First-principles data

With ab initio molecular dynamics (r2SCAN, at a learned potential's melting point), we obtain for Ba₂Ge₄Ni₅ (C2/m, no. 12) an AIMD enthalpy change on melting of 231 kJ/mol, a solid-to-liquid volumetric change at the melting point of 5.9 %, a volume of the solid at the calculated melting point from ab initio molecular dynamics of 20.35 Å³ per atom, a mass density of the liquid phase from first-principles molecular dynamics at the computed melting point of 6.01 g/cm³, a mean self-diffusion coefficient D of the liquid at the calculated melting temperature from ab initio molecular dynamics of 0.9 10⁻⁵ cm²/s and a liquid-phase Fermi-level DOS from first-principles molecular dynamics at the computed melting point of 0.64 per eV and atom. With ab initio molecular dynamics (r2SCAN+rVV10, at a learned potential's melting point), we obtain for PtSnSr (Pnma, no. 62) an AIMD enthalpy change on melting of 74.4 kJ/mol, a solid-to-liquid volumetric change at the melting point of 11.6 %, a volume of the solid at the calculated melting point from ab initio molecular dynamics of 25.89 Å³ per atom, a mass density of the liquid phase from first-principles molecular dynamics at the computed melting point of 7.69 g/cm³, a mean self-diffusion coefficient D of the liquid at the calculated melting temperature from ab initio molecular dynamics of 0.8 10⁻⁵ cm²/s and a liquid-phase Fermi-level DOS from first-principles molecular dynamics at the computed melting point of 0.48 per eV and atom. Calculations on 3R-CaSi₂ (temperature: melting, phases: both) with ab initio molecular dynamics (r2SCAN+rVV10, at a learned potential's melting point) yield an AIMD enthalpy change on melting of 76.5 kJ/mol, a solid-to-liquid volumetric change at the melting point of 3.0 %, a mass density of the liquid phase from first-principles molecular dynamics at the computed melting point of 2.23 g/cm³, a mean self-diffusion coefficient D of the liquid at the calculated melting temperature from ab initio molecular dynamics of 2.0 10⁻⁵ cm²/s, a liquid-phase Fermi-level DOS from first-principles molecular dynamics at the computed melting point of 0.36 per eV and atom and a volume of the solid at the calculated melting point from ab initio molecular dynamics of 23.23 Å³ per atom. Calculations on Ir2HfIn (I4/mmm) with ab initio molecular dynamics (r2SCAN, at a learned potential's melting point) yield an AIMD enthalpy change on melting of 128.8 kJ/mol, a solid-to-liquid volumetric change at the melting point of 10.5 %, a volume of the solid at the calculated melting point from ab initio molecular dynamics of 17.75 Å³ per atom, a mass density of the liquid phase from first-principles molecular dynamics at the computed melting point of 14.34 g/cm³, a mean self-diffusion coefficient D of the liquid at the calculated melting temperature from ab initio molecular dynamics of 0.5 10⁻⁵ cm²/s and a liquid-phase Fermi-level DOS from first-principles molecular dynamics at the computed melting point of 0.61 per eV and atom. With ab initio molecular dynamics (r2SCAN+rVV10, at a learned potential's melting point), we obtain for In₄Sb₃ (R3m, no. 160) (temperature: melting, phases: both) an AIMD enthalpy change on melting of 97.3 kJ/mol, a solid-to-liquid volumetric change at the melting point of -7.8 %, a mass density of the liquid phase from first-principles molecular dynamics at the computed melting point of 6.43 g/cm³, a mean self-diffusion coefficient D of the liquid at the calculated melting temperature from ab initio molecular dynamics of 1.3 10⁻⁵ cm²/s, a liquid-phase Fermi-level DOS from first-principles molecular dynamics at the computed melting point of 0.45 per eV and atom and a volume of the solid at the calculated melting point from ab initio molecular dynamics of 32.97 Å³ per atom. Calculations on In₁₄Mg₄Sb₁₇ (Cm, no. 8) (temperature: melting, phases: both) with ab initio molecular dynamics (r2SCAN+rVV10, at a learned potential's melting point) yield an AIMD enthalpy change on melting of 798 kJ/mol, a solid-to-liquid volumetric change at the melting point of -10.2 %, a mass density of the liquid phase from first-principles molecular dynamics at the computed melting point of 5.83 g/cm³, a liquid-phase Fermi-level DOS from first-principles molecular dynamics at the computed melting point of 0.43 per eV and atom and a volume of the solid at the calculated melting point from ab initio molecular dynamics of 34.24 Å³ per atom. Calculations on InPd₂Tm₂ (P4/mbm, no. 127) with ab initio molecular dynamics (r2SCAN, at a learned potential's melting point) yield an AIMD enthalpy change on melting of 113.5 kJ/mol, a solid-to-liquid volumetric change at the melting point of 5.3 %, a volume of the solid at the calculated melting point from ab initio molecular dynamics of 22.46 Å³ per atom, a mass density of the liquid phase from first-principles molecular dynamics at the computed melting point of 9.34 g/cm³, a mean self-diffusion coefficient D of the liquid at the calculated melting temperature from ab initio molecular dynamics of 1.4 10⁻⁵ cm²/s and a liquid-phase Fermi-level DOS from first-principles molecular dynamics at the computed melting point of 0.56 per eV and atom. With ab initio molecular dynamics (r2SCAN, at a learned potential's melting point), we obtain for LuRuGe (Pnma) an AIMD enthalpy change on melting of 107.7 kJ/mol, a solid-to-liquid volumetric change at the melting point of 7.9 %, a volume of the solid at the calculated melting point from ab initio molecular dynamics of 19.13 Å³ per atom, a mass density of the liquid phase from first-principles molecular dynamics at the computed melting point of 9.35 g/cm³, a mean self-diffusion coefficient D of the liquid at the calculated melting temperature from ab initio molecular dynamics of 1.7 10⁻⁵ cm²/s and a liquid-phase Fermi-level DOS from first-principles molecular dynamics at the computed melting point of 0.69 per eV and atom. With ab initio molecular dynamics (r2SCAN, at a learned potential's melting point), we obtain for Ca₂Ga₃Pd (Cm, no. 8) an AIMD enthalpy change on melting of 108.0 kJ/mol, a solid-to-liquid volumetric change at the melting point of 7.6 %, a volume of the solid at the calculated melting point from ab initio molecular dynamics of 22.12 Å³ per atom, a mass density of the liquid phase from first-principles molecular dynamics at the computed melting point of 4.60 g/cm³, a mean self-diffusion coefficient D of the liquid at the calculated melting temperature from ab initio molecular dynamics of 0.8 10⁻⁵ cm²/s and a liquid-phase Fermi-level DOS from first-principles molecular dynamics at the computed melting point of 0.46 per eV and atom. Calculations on CuHfSn (P6₃mc, no. 186) with ab initio molecular dynamics (r2SCAN, at a learned potential's melting point) yield an AIMD enthalpy change on melting of 68.1 kJ/mol, a solid-to-liquid volumetric change at the melting point of 6.6 %, a volume of the solid at the calculated melting point from ab initio molecular dynamics of 19.36 Å³ per atom, a mass density of the liquid phase from first-principles molecular dynamics at the computed melting point of 9.67 g/cm³, a mean self-diffusion coefficient D of the liquid at the calculated melting temperature from ab initio molecular dynamics of 0.8 10⁻⁵ cm²/s and a liquid-phase Fermi-level DOS from first-principles molecular dynamics at the computed melting point of 0.60 per eV and atom. With ab initio molecular dynamics (r2SCAN, at a learned potential's melting point), we obtain for BaGa₄ (I4/mmm, no. 139) an AIMD enthalpy change on melting of 114.5 kJ/mol, a solid-to-liquid volumetric change at the melting point of 14.4 %, a volume of the solid at the calculated melting point from ab initio molecular dynamics of 24.60 Å³ per atom, a mass density of the liquid phase from first-principles molecular dynamics at the computed melting point of 4.91 g/cm³, a mean self-diffusion coefficient D of the liquid at the calculated melting temperature from ab initio molecular dynamics of 3.5 10⁻⁵ cm²/s and a liquid-phase Fermi-level DOS from first-principles molecular dynamics at the computed melting point of 0.48 per eV and atom. Calculations on LuZn₁₁ (Pm3̄m, no. 221) (temperature: melting, phases: both) with ab initio molecular dynamics (r2SCAN, at a learned potential's melting point) yield an AIMD enthalpy change on melting of 164 kJ/mol, a solid-to-liquid volumetric change at the melting point of 6.0 %, a mass density of the liquid phase from first-principles molecular dynamics at the computed melting point of 7.18 g/cm³, a mean self-diffusion coefficient D of the liquid at the calculated melting temperature from ab initio molecular dynamics of 1.5 10⁻⁵ cm²/s, a liquid-phase Fermi-level DOS from first-principles molecular dynamics at the computed melting point of 0.31 per eV and atom and a volume of the solid at the calculated melting point from ab initio molecular dynamics of 16.25 Å³ per atom. Calculations on rock-salt CaO (Fm-3m) (temperature: melting, phases: both) with ab initio molecular dynamics (r2SCAN, at a learned potential's melting point) yield an AIMD enthalpy change on melting of 83.0 kJ/mol, a volume change on fusion ΔV/Vs from first-principles MD of 22.1 %, a mass density of the liquid phase from first-principles molecular dynamics at the computed melting point of 2.37 g/cm³, a mean self-diffusion coefficient D of the liquid at the calculated melting temperature from ab initio molecular dynamics of 8.7 10⁻⁵ cm²/s and a liquid-phase Fermi-level DOS from first-principles molecular dynamics at the computed melting point of 0.04 per eV and atom. With ab initio molecular dynamics (r2SCAN, at a learned potential's melting point), we obtain for AgBiCa (P6₃mc, no. 186) an AIMD enthalpy change on melting of 65.7 kJ/mol, a solid-to-liquid volumetric change at the melting point of 7.7 %, a volume of the solid at the calculated melting point from ab initio molecular dynamics of 29.53 Å³ per atom, a mass density of the liquid phase from first-principles molecular dynamics at the computed melting point of 6.21 g/cm³, a mean self-diffusion coefficient D of the liquid at the calculated melting temperature from ab initio molecular dynamics of 2.4 10⁻⁵ cm²/s and a liquid-phase Fermi-level DOS from first-principles molecular dynamics at the computed melting point of 0.36 per eV and atom. With ab initio molecular dynamics (r2SCAN, at a learned potential's melting point), we obtain for Ni₃Si₃Y (I4/mmm, no. 139) an AIMD enthalpy change on melting of 212.8 kJ/mol, a solid-to-liquid volumetric change at the melting point of 9.1 %, a volume of the solid at the calculated melting point from ab initio molecular dynamics of 14.53 Å³ per atom, a mass density of the liquid phase from first-principles molecular dynamics at the computed melting point of 5.23 g/cm³, a mean self-diffusion coefficient D of the liquid at the calculated melting temperature from ab initio molecular dynamics of 1.9 10⁻⁵ cm²/s and a liquid-phase Fermi-level DOS from first-principles molecular dynamics at the computed melting point of 0.50 per eV and atom. Calculations on Sn₃Sr₅ (I4/mcm, no. 140) with ab initio molecular dynamics (r2SCAN, at a learned potential's melting point) yield an AIMD enthalpy change on melting of 152.0 kJ/mol, a solid-to-liquid volumetric change at the melting point of 7.3 %, a volume of the solid at the calculated melting point from ab initio molecular dynamics of 41.03 Å³ per atom, a mass density of the liquid phase from first-principles molecular dynamics at the computed melting point of 3.74 g/cm³, a mean self-diffusion coefficient D of the liquid at the calculated melting temperature from ab initio molecular dynamics of 2.0 10⁻⁵ cm²/s and a liquid-phase Fermi-level DOS from first-principles molecular dynamics at the computed melting point of 0.47 per eV and atom. Calculations on Si₄Zr (Cmcm, no. 63) (temperature: melting, phases: both) with ab initio molecular dynamics (r2SCAN, at a learned potential's melting point) yield an AIMD enthalpy change on melting of 116.0 kJ/mol, a solid-to-liquid volumetric change at the melting point of -4.0 %, a mass density of the liquid phase from first-principles molecular dynamics at the computed melting point of 3.74 g/cm³, a mean self-diffusion coefficient D of the liquid at the calculated melting temperature from ab initio molecular dynamics of 2.0 10⁻⁵ cm²/s, a liquid-phase Fermi-level DOS from first-principles molecular dynamics at the computed melting point of 0.45 per eV and atom and a volume of the solid at the calculated melting point from ab initio molecular dynamics of 18.84 Å³ per atom. With ab initio molecular dynamics (r2SCAN, at a learned potential's melting point), we obtain for In₄RuTm₅ (P4/mmm, no. 123) an AIMD enthalpy change on melting of 189 kJ/mol, a solid-to-liquid volumetric change at the melting point of 7.8 %, a volume of the solid at the calculated melting point from ab initio molecular dynamics of 25.17 Å³ per atom, a mass density of the liquid phase from first-principles molecular dynamics at the computed melting point of 8.60 g/cm³, a mean self-diffusion coefficient D of the liquid at the calculated melting temperature from ab initio molecular dynamics of 0.4 10⁻⁵ cm²/s and a liquid-phase Fermi-level DOS from first-principles molecular dynamics at the computed melting point of 0.68 per eV and atom. With ab initio molecular dynamics (r2SCAN, at a learned potential's melting point), we obtain for B₂TiW (Amm2, no. 38) an AIMD enthalpy change on melting of 258.8 kJ/mol, a solid-to-liquid volumetric change at the melting point of 12.1 %, a volume of the solid at the calculated melting point from ab initio molecular dynamics of 11.02 Å³ per atom, a mass density of the liquid phase from first-principles molecular dynamics at the computed melting point of 8.51 g/cm³ and a liquid-phase Fermi-level DOS from first-principles molecular dynamics at the computed melting point of 0.54 per eV and atom. Calculations on AgAl₁₂Er₄ (Im3̄m, no. 229) with ab initio molecular dynamics (r2SCAN, at a learned potential's melting point) yield an AIMD enthalpy change on melting of 359 kJ/mol, a solid-to-liquid volumetric change at the melting point of 7.3 %, a volume of the solid at the calculated melting point from ab initio molecular dynamics of 20.10 Å³ per atom, a mass density of the liquid phase from first-principles molecular dynamics at the computed melting point of 4.98 g/cm³ and a liquid-phase Fermi-level DOS from first-principles molecular dynamics at the computed melting point of 0.48 per eV and atom. Calculations on rock-salt LaTe with ab initio molecular dynamics (r2SCAN, at a learned potential's melting point) yield an AIMD enthalpy change on melting of 74.4 kJ/mol, a solid-to-liquid volumetric change at the melting point of 11.2 %, a volume of the solid at the calculated melting point from ab initio molecular dynamics of 38.14 Å³ per atom, a mass density of the liquid phase from first-principles molecular dynamics at the computed melting point of 5.22 g/cm³, a mean self-diffusion coefficient D of the liquid at the calculated melting temperature from ab initio molecular dynamics of 3.6 10⁻⁵ cm²/s and a liquid-phase Fermi-level DOS from first-principles molecular dynamics at the computed melting point of 0.94 per eV and atom. Calculations on BaMg₄Si₃ (P4/mmm, no. 123) with ab initio molecular dynamics (r2SCAN, at a learned potential's melting point) yield an AIMD enthalpy change on melting of 240.0 kJ/mol, a solid-to-liquid volumetric change at the melting point of 10.8 %, a volume of the solid at the calculated melting point from ab initio molecular dynamics of 24.61 Å³ per atom, a mass density of the liquid phase from first-principles molecular dynamics at the computed melting point of 2.43 g/cm³, a mean self-diffusion coefficient D of the liquid at the calculated melting temperature from ab initio molecular dynamics of 3.8 10⁻⁵ cm²/s and a liquid-phase Fermi-level DOS from first-principles molecular dynamics at the computed melting point of 0.39 per eV and atom. Calculations on CaGa (Cmcm, no. 63) with ab initio molecular dynamics (r2SCAN, at a learned potential's melting point) yield an AIMD enthalpy change on melting of 29.2 kJ/mol, a solid-to-liquid volumetric change at the melting point of 3.4 %, a volume of the solid at the calculated melting point from ab initio molecular dynamics of 27.76 Å³ per atom, a mass density of the liquid phase from first-principles molecular dynamics at the computed melting point of 3.17 g/cm³, a mean self-diffusion coefficient D of the liquid at the calculated melting temperature from ab initio molecular dynamics of 1.2 10⁻⁵ cm²/s and a liquid-phase Fermi-level DOS from first-principles molecular dynamics at the computed melting point of 0.58 per eV and atom. Calculations on SiSrZn (P6₃/mmc, no. 194) with ab initio molecular dynamics (r2SCAN+rVV10, at a learned potential's melting point) yield an AIMD enthalpy change on melting of 98.7 kJ/mol, a solid-to-liquid volumetric change at the melting point of 8.5 %, a volume of the solid at the calculated melting point from ab initio molecular dynamics of 25.14 Å³ per atom, a mass density of the liquid phase from first-principles molecular dynamics at the computed melting point of 3.68 g/cm³, a mean self-diffusion coefficient D of the liquid at the calculated melting temperature from ab initio molecular dynamics of 2.4 10⁻⁵ cm²/s and a liquid-phase Fermi-level DOS from first-principles molecular dynamics at the computed melting point of 0.42 per eV and atom.